Computed values

r2SCAN gives CoIn2Pd3Se6 (P-3m1, #164) a magnitude of the In quadrupole coupling constant of 113 MHz, a highest In NQR frequency of 18.9 MHz, a Vzz at the Se nucleus of 5.75 ×10²¹ V/m² and a ηQ(Se) of 0.96.
r²SCAN+U predicts that CoF6Zn (P-31c, #163) has a magnitude of the Co quadrupole coupling constant of 143 MHz, a highest Co NQR frequency of 30.6 MHz, a Vzz at the F nucleus of 20.0 ×10²¹ V/m² and a ηQ(F) of 0.13.
r²SCAN+rVV10 predicts that C20H36BrCuN4 (I-4m2, #119) has a magnitude of the Cu quadrupole coupling constant of 0.622 MHz, a highest Cu NQR frequency of 0.311 MHz, a Vzz at the Br nucleus of -2.19 ×10²¹ V/m², a ηQ(Br) of 0.00, a magnitude of the Br quadrupole coupling constant of 16.4 MHz and a highest Br NQR frequency of 8.19 MHz.
r²SCAN+U+rVV10 predicts that K2Co(C2O4)2·6H2O (P2_1/c, #14) has a magnitude of the Co quadrupole coupling constant of 113 MHz and a highest Co NQR frequency of 23.3 MHz.
r²SCAN+rVV10 gives Fr2Pb2S3 (I2_13, #199) a magnitude of the S quadrupole coupling constant of 21.1 MHz and a highest S NQR frequency of 10.6 MHz.
r²SCAN+rVV10 gives CsS3V (P-1, #2) a magnitude of the V quadrupole coupling constant of 5.88 MHz and a highest V NQR frequency of 1.22 MHz.
r2SCAN predicts that AuMgZn (I4mm, #107) has a magnitude of the Zn quadrupole coupling constant of 6.90 MHz and a highest Zn NQR frequency of 2.07 MHz.
r²SCAN+rVV10 predicts that Cl4F2Rb2Th (C2/m, #12) has a magnitude of the Th quadrupole coupling constant of 3277 MHz, a highest Th NQR frequency of 963 MHz, a Vzz at the Cl nucleus of -2.86 ×10²¹ V/m², a ηQ(Cl) of 0.90, a magnitude of the Cl quadrupole coupling constant of 5.65 MHz and a highest Cl NQR frequency of 3.18 MHz.
r2SCAN gives CCa2Co2Si (Immm, #71) a magnitude of the Co quadrupole coupling constant of 55.3 MHz, a highest Co NQR frequency of 11.4 MHz, a Vzz at the Si nucleus of -6.31 ×10²¹ V/m², a ηQ(Si) of 0.89, a Vzz at the C nucleus of -4.38 ×10²¹ V/m² and a ηQ(C) of 0.11.
r2SCAN gives InMn3Sb5 (P6/mmm, #191) a magnitude of the In quadrupole coupling constant of 51.1 MHz and a highest In NQR frequency of 8.51 MHz.
r2SCAN gives Pt5Cu2In (Pbam) a magnitude of the In quadrupole coupling constant of 155 MHz and a highest In NQR frequency of 25.8 MHz.
r2SCAN predicts that CaGaPd (Pnma, #62) has a magnitude of the Pd quadrupole coupling constant of 98.5 MHz, a highest Pd NQR frequency of 29.6 MHz, a Vzz at the Ga nucleus of 2.86 ×10²¹ V/m², a ηQ(Ga) of 0.75, a magnitude of the Ga quadrupole coupling constant of 11.8 MHz and a highest Ga NQR frequency of 6.45 MHz.
r2SCAN gives Eu2O7SbTi (Ima2, #46) a magnitude of the Sb quadrupole coupling constant of 95.5 MHz and a highest Sb NQR frequency of 28.4 MHz.
r²SCAN+rVV10 predicts that C32H20Cl4Cu2N2O8 (C2/m, #12) has a magnitude of the Cu quadrupole coupling constant of 95.1 MHz and a highest Cu NQR frequency of 47.6 MHz.
r²SCAN+U predicts that BiNiNbO5 (P-1) has a magnitude of the Ni quadrupole coupling constant of 5.68 MHz, a highest Ni NQR frequency of 2.91 MHz, a Vzz at the Nb nucleus of -5.03 ×10²¹ V/m², a ηQ(Nb) of 0.83, a magnitude of the Nb quadrupole coupling constant of 38.9 MHz and a highest Nb NQR frequency of 6.11 MHz.
r²SCAN+rVV10 predicts that Ba4GeBi4 (P42/nmc) has a magnitude of the Ge quadrupole coupling constant of 1.30 MHz, a highest Ge NQR frequency of 0.217 MHz, a Vzz at the Bi nucleus of 97.2 ×10²¹ V/m², a ηQ(Bi) of 0.21, a magnitude of the Bi quadrupole coupling constant of 992 MHz and a highest Bi NQR frequency of 165 MHz.